AgPSe in Pnma, #62 by DFT (r2SCAN) => C_abs/V of a small sphere in water (400–700 nm) 7.2 μm²/μm³, C_abs/V of a small sphere in water (700–1350 nm) 1.9 μm²/μm³
Al2Ir3Ti2 in R-3m, #166 by DFT (r2SCAN) => C_abs/V of a small sphere in water (400–700 nm) 9.0 μm²/μm³, C_abs/V of a small sphere in water (700–1350 nm) 3.4 μm²/μm³
AgAu2Zn8 in Immm, #71 by DFT (r2SCAN) => C_abs/V of a small sphere in water (400–700 nm) 11 μm²/μm³, C_abs/V of a small sphere in water (700–1350 nm) 2.4 μm²/μm³
AlMo2V5 in I4/mmm, #139 by DFT (r2SCAN) => C_abs/V of a small sphere in water (400–700 nm) 9.8 μm²/μm³, C_abs/V of a small sphere in water (700–1350 nm) 3.6 μm²/μm³
MgTiZn2 in P4/mmm by DFT (r2SCAN) => C_abs/V of a small sphere in water (400–700 nm) 11 μm²/μm³, C_abs/V of a small sphere in water (700–1350 nm) 5.6 μm²/μm³
Au2Pd2Sn in Imma, #74 by DFT (r2SCAN) => C_abs/V of a small sphere in water (400–700 nm) 22 μm²/μm³, C_abs/V of a small sphere in water (700–1350 nm) 5.1 μm²/μm³
P3TlZn4 in R-3m, #166 by DFT (r2SCAN) => C_abs/V of a small sphere in water (400–700 nm) 3.4 μm²/μm³, C_abs/V of a small sphere in water (700–1350 nm) 0.62 μm²/μm³
spinel titanium(IV) sulfide by DFT (r2SCAN) => C_abs/V of a small sphere in water (400–700 nm) 16 μm²/μm³, C_abs/V of a small sphere in water (700–1350 nm) 3.7 μm²/μm³
Mg2Pt9Y in R-3m, #166 by DFT (r2SCAN) => C_abs/V of a small sphere in water (400–700 nm) 16 μm²/μm³, C_abs/V of a small sphere in water (700–1350 nm) 3.9 μm²/μm³
Sb5Y3Zr in P63/mcm, #193 by r²SCAN+rVV10 => C_abs/V of a small sphere in water (400–700 nm) 13 μm²/μm³, C_abs/V of a small sphere in water (700–1350 nm) 3.9 μm²/μm³
BaNi4Sn2Sr in P-6m2, #187 by DFT (r2SCAN) => C_abs/V of a small sphere in water (400–700 nm) 29 μm²/μm³, C_abs/V of a small sphere in water (700–1350 nm) 8.4 μm²/μm³
CCrRu2Sc in P4/mmm, #123 by DFT (r2SCAN) => C_abs/V of a small sphere in water (400–700 nm) 9.7 μm²/μm³, C_abs/V of a small sphere in water (700–1350 nm) 2.2 μm²/μm³
La2AgIn in Fm-3m by DFT (r2SCAN) => C_abs/V of a small sphere in water (400–700 nm) 21 μm²/μm³, C_abs/V of a small sphere in water (700–1350 nm) 5.7 μm²/μm³
Au2MgPd3 in P-62m, #189 by DFT (r2SCAN) => C_abs/V of a small sphere in water (400–700 nm) 18 μm²/μm³, C_abs/V of a small sphere in water (700–1350 nm) 5.8 μm²/μm³
Ge6Mn6Zn in P6/mmm, #191 by DFT (r2SCAN) => C_abs/V of a small sphere in water (400–700 nm) 13 μm²/μm³, C_abs/V of a small sphere in water (700–1350 nm) 4.7 μm²/μm³
La3Pd2Si4Zn2 in Immm, #71 by DFT (r2SCAN) => C_abs/V of a small sphere in water (400–700 nm) 19 μm²/μm³, C_abs/V of a small sphere in water (700–1350 nm) 8.1 μm²/μm³
Ca2AgGa in Fm-3m by DFT (r2SCAN) => C_abs/V of a small sphere in water (400–700 nm) 31 μm²/μm³, C_abs/V of a small sphere in water (700–1350 nm) 7.9 μm²/μm³
L21 HfMnRh2 by DFT (r2SCAN) => C_abs/V of a small sphere in water (400–700 nm) 14 μm²/μm³, C_abs/V of a small sphere in water (700–1350 nm) 5.4 μm²/μm³
TiTe (titanium(II) telluride) in I41md, #109 by DFT (r2SCAN) => C_abs/V of a small sphere in water (400–700 nm) 12 μm²/μm³, C_abs/V of a small sphere in water (700–1350 nm) 6.0 μm²/μm³
BaMg2Sr in P4/mmm, #123 by DFT (r2SCAN) => C_abs/V of a small sphere in water (400–700 nm) 31 μm²/μm³, C_abs/V of a small sphere in water (700–1350 nm) 9.9 μm²/μm³
CRhV2 in R3m, #160 by DFT (r2SCAN) => C_abs/V of a small sphere in water (400–700 nm) 11 μm²/μm³, C_abs/V of a small sphere in water (700–1350 nm) 3.0 μm²/μm³
Mg12RhZn6 in R-3, #148 by DFT (r2SCAN) => C_abs/V of a small sphere in water (400–700 nm) 9.2 μm²/μm³, C_abs/V of a small sphere in water (700–1350 nm) 2.4 μm²/μm³
RbAu2Pb2 in C2/m by DFT (r2SCAN) => C_abs/V of a small sphere in water (400–700 nm) 18 μm²/μm³, C_abs/V of a small sphere in water (700–1350 nm) 7.2 μm²/μm³
AgCa2Ge4Zn3 in P-4m2, #115 by DFT (r2SCAN) => C_abs/V of a small sphere in water (400–700 nm) 14 μm²/μm³, C_abs/V of a small sphere in water (700–1350 nm) 5.0 μm²/μm³
As4La2Pt3Rh in P-4m2, #115 by DFT (r2SCAN) => C_abs/V of a small sphere in water (400–700 nm) 16 μm²/μm³, C_abs/V of a small sphere in water (700–1350 nm) 7.1 μm²/μm³
As2Y3 in P-3m1, #164 by r²SCAN+rVV10 => C_abs/V of a small sphere in water (400–700 nm) 18 μm²/μm³, C_abs/V of a small sphere in water (700–1350 nm) 8.8 μm²/μm³
Ag6AlZn in P4/mmm, #123 by DFT (r2SCAN) => C_abs/V of a small sphere in water (400–700 nm) 27 μm²/μm³, C_abs/V of a small sphere in water (700–1350 nm) 1.2 μm²/μm³
B2Fe5Nb2Si in P4/mbm, #127 by DFT (r2SCAN) => C_abs/V of a small sphere in water (400–700 nm) 7.8 μm²/μm³, C_abs/V of a small sphere in water (700–1350 nm) 2.4 μm²/μm³
BaAg2In4 in Cmmm by DFT (r2SCAN) => C_abs/V of a small sphere in water (400–700 nm) 11 μm²/μm³, C_abs/V of a small sphere in water (700–1350 nm) 3.0 μm²/μm³
Eu3Ga8 in Immm by DFT (r2SCAN) => C_abs/V of a small sphere in water (400–700 nm) 14 μm²/μm³, C_abs/V of a small sphere in water (700–1350 nm) 6.0 μm²/μm³
AuBPt3 in C2/m, #12 by DFT (r2SCAN) => C_abs/V of a small sphere in water (400–700 nm) 21 μm²/μm³, C_abs/V of a small sphere in water (700–1350 nm) 4.2 μm²/μm³
IrPd2Pt in P4mm by DFT (r2SCAN) => C_abs/V of a small sphere in water (400–700 nm) 9.9 μm²/μm³, C_abs/V of a small sphere in water (700–1350 nm) 1.8 μm²/μm³